Simulation summary

Compound  Space group  Theory  Remark  Result
CuIrMg₄  P4/mmm  PBEsol  without LO-TO splitting  ω_max(Γ) 345 1/cm
CaCu₂S₂Se₂Si  Fmm2  PBEsol  doubtful: it relaxed to a cell whose proportions differ from the given one's by over 8%  directionally averaged hole effective mass (harmonic mean) 0.627 mₑ; shear modulus (VRH average) 22.19 GPa; VRH Young's modulus 59.74 GPa; ν_H 0.346; speed of sound (longitudinal, polycrystalline) 4.735 km/s